Calculated properties

Compound & Space group & Method & Result \\
\hline
ordered In0.25Al0.5Ga0.25P0.75Sb0.25 & Imm2 & r2SCAN & formation enthalpy -0.4 eV per atom \\
Pt2AlSi & P21/m & r2SCAN & electronic DOS at the Fermi energy 0.30 per eV per atom \\